Computed values

r2SCAN meta-GGA run on NiAg5 intermetallic (Cmmm, orthorhombic), biaxially strained by -0.75% in the (001) plane finished: distance from Ag to its farthest first-shell neighbor = 2.907 Å, ε_⊥ (normal to the (001) plane) = 1.122 %